{"formula": "K2RbBiF6", "sg": "R3, No. 146", "xc": "PBEsol", "Debye temperature (elastic) [K]": 193.8}